First-principles data

With r²SCAN, we obtain for BaLaMnFeO6 [F-43m] a magnetic moment of 8.0 μB/formula unit.

Calculations on FeCo3Ni4 [I4/mmm] with r²SCAN yield a magnetic moment of 11.4 μB/formula unit.

Calculations on LuCoF5 [C2/c] with SOGGA (remark: another spin order may be lower) yield a magnetic moment of 3.00 μB/formula unit.

Calculations on LaBi [Fm-3m] with PBEsol yield a magnetic moment of 0.00 μB/formula unit.

Calculations on ScAgV2O6 [I-42m] with PBE (remark: another spin order may be lower) yield a magnetic moment of 2.00 μB/formula unit.

With r²SCAN, we obtain for Ta2NiH3 [Pna21] a magnetic moment of 0.00 μB/formula unit.

Calculations on La4Co3AlO12 [R-3c] with r2SCAN+U yield a magnetic moment of 0.00 μB/formula unit.

With r²SCAN, we obtain for Hf3AlN [Cmcm] a magnetic moment of 0.00 μB/formula unit.